Simulation summary

[r²SCAN, against HSE06's band edges] CuZnBeSi₄BN₈ (Pmn2₁), Fe_B: defect's donor level, below the conduction-band bottom = 3.97 eV, defect's acceptor level, above the valence-band top = 2.31 eV, defect's deepest level, from the nearer band edge = 2.22 eV
[a hydrogen-like model (on r²SCAN's band mass)] PdSi₆₄ (P4̄3m), Agᵢ (remark: a hydrogen-like estimate): defect's donor level, below the conduction-band bottom = 0.04 eV, defect's deepest level, from the nearer band edge = 0.04 eV
[r²SCAN, against HSE06's band edges] BaMg2O3 (Immm), interstitial Cl: defect's donor level, below the conduction-band bottom = 2.65 eV, defect's deepest level, from the nearer band edge = 2.24 eV, defect's acceptor level, above the valence-band top = 2.24 eV
[r²SCAN+rVV10, against HSE06's band edges] BaSn₂S₃ (P2₁/m), Niᵢ: defect's donor level, below the conduction-band bottom = 1.29 eV, defect's acceptor level, above the valence-band top = 1.48 eV, defect's deepest level, from the nearer band edge = 0.56 eV
[a hydrogen-like model (on r²SCAN+rVV10's band mass)] ordered In₀.₇₅Ga₀.₂₅Sb (P4̄3m), Mgᵢ (remark: a hydrogen-like estimate): defect's donor level, below the conduction-band bottom = 0.00 eV, defect's deepest level, from the nearer band edge = 0.01 eV
[a hydrogen-like model (on r²SCAN+rVV10's band mass)] CuCd₂GaSe₄ (I4̄2m), Naᵢ (remark: a hydrogen-like estimate): defect's donor level, below the conduction-band bottom = 0.01 eV, defect's deepest level, from the nearer band edge = 0.01 eV